crystal & space group & functional & remark & result \\
\hline
tetragonal Cu2Ni5Ti & I4/mmm & EAM (force field) & - & volume of the unit cell 187.9 Å³; number of atoms in the cell 16 \\
monoclinic W2Mo2Se7S & Cm & HSE06+D3(BJ) & - & volume of the unit cell 446.6 Å³; number of formula units Z 2 \\
tetragonal Mn2Cr2VTa7 & I4mm & PET-OMat-S (machine-learned potential) & - & volume of the unit cell (24 atoms) 371.7 Å³ \\
Zn2Ge3O8 & Pmn21 & r2SCAN & - & volume of the unit cell (Z = 2) 259.5 Å³; volume per atom 9.980 Å³ \\
CoMgGe & P4/nmm & r2SCAN & - & volume of the unit cell 90.82 Å³; number of atoms in the cell 6 \\
ScNi3 & R-3m & r2SCAN & - & volume of the unit cell (hexagonal axes, Z = 9) 464.0 Å³ \\
SnBrCl & Pnma & rev-vdW-DF2 & - & volume of the unit cell (Z = 4) 339.4 Å³ \\
anhydrite II (calcium sulfate) & - & PBE & - & volume of the unit cell (Z = 4) 322.8 Å³ \\
L10 PtFe & P4/mmm & MACE-MPA-0 (machine-learned potential) & - & volume of the unit cell (Z = 1) 28.98 Å³ \\
monoclinic Au2NiLa2 & C2/m & r2SCAN+rVV10 & - & volume of the unit cell (Z = 4) 475.4 Å³ \\
TaFe4Pd & F-43m & r2SCAN+rVV10 & - & volume of the unit cell 310.6 Å³; number of atoms in the cell 24 \\
trigonal AlCaNaCl6 & P312 & r2SCAN+rVV10 & - & volume of the unit cell (9 atoms) 219.3 Å³ \\
PtAu & Cmmm & PET-MAD-S 1.6 (machine-learned potential) & - & volume of the unit cell (Z = 2) 65.96 Å³ \\
monoclinic MnHCl4 & C2/c & r2SCAN+U+rVV10 & - & volume of the unit cell 575.0 Å³; number of atoms in the cell 24 \\
tetragonal CoTlF3 & P4/mmm & r2SCAN & - & volume of the unit cell 69.30 Å³; number of formula units Z 1 \\
tetragonal CoRhW2 & P4/mmm & SevenNet-l3i5 (machine-learned potential) & - & volume of the unit cell 55.78 Å³; number of atoms in the cell 4 \\
orthorhombic zinc silicon phosphide & Ama2 & PET-MAD-S 1.6 (machine-learned potential) & - & volume of the unit cell (Z = 8) 608.9 Å³ \\
tetragonal Zn2NiLi6Si3 & I-4m2 & r2SCAN & - & volume of the unit cell 304.8 Å³; number of formula units Z 2 \\
tetragonal Os7U4Si6 & I4/mmm & r2SCAN & - & volume of the unit cell 575.3 Å³; number of formula units Z 2 \\
trigonal TeS & P3_121 & PBE & - & volume of the unit cell (Z = 3) 184.6 Å³ \\
Ba4Ir2O9 & P-3m1 & r2SCAN & - & volume of the unit cell (15 atoms) 238.7 Å³ \\
Mg2Ru2Al & I4/mmm & PBEsol & - & volume of the unit cell (Z = 2) 155.7 Å³; volume per atom 15.57 Å³ \\
TiO2 & P6222 & rev-vdW-DF2 & - & volume of the unit cell 178.3 Å³; number of formula units Z 3 \\
monoclinic Cd2HgTeSe2 & Cm & Stillinger-Weber (force field) & - & volume of the unit cell 358.1 Å³; number of formula units Z 2; volume per atom 29.84 Å³ \\
hexagonal SnIn4C2Se & P-6m2 & PBEsol & - & volume of the unit cell 148.7 Å³; number of formula units Z 1 \\
trigonal HSi2O3Cl & P3 & r2SCAN+rVV10 & - & volume of the unit cell (7 atoms) 124.8 Å³ \\
rock-salt magnesium sulfide & - & AM05 & - & volume of the unit cell (8 atoms) 140.0 Å³; volume per atom 17.49 Å³ \\
ZrO2 & P42/nmc & rigid-ion Morse (force field) & doubtful & volume of the unit cell (Z = 2) 66.05 Å³ \\
trigonal Ge3C & P3m1 & GFN1-xTB (tight binding) & - & volume of the unit cell 147.1 Å³; number of atoms in the cell 8 \\
trigonal K2HfAs2O8 & P-3 & r2SCAN & - & volume of the unit cell (13 atoms) 222.8 Å³ \\
trigonal W2Ti & P-3m1 & EAM (force field) & - & volume of the unit cell (3 atoms) 49.92 Å³; volume per atom 16.64 Å³ \\
Ta2RuAlN2 & P4/nmm & PBEsol & - & volume of the unit cell 149.3 Å³; number of formula units Z 2 \\